When Ba2O(SeO4) [C2/m] is calculated with r²SCAN, the volume of the conventional unit cell is 598.1 Å³ and the number of formula units Z is 4.

When L12 Fe3Pt is calculated with PBE, the volume of the conventional unit cell (Z = 1) is 52.02 Å³ and the volume per atom is 13.01 Å³.

We ran PBEsol on MgGeSi2N4 [I-4] and found that its volume of the conventional unit cell is 182.7 Å³ and its number of formula units Z is 2.

When Zn2CoTeO6 [C2/c] is calculated with r²SCAN+U, the volume of the conventional unit cell is 459.6 Å³ and the number of atoms in the cell is 40.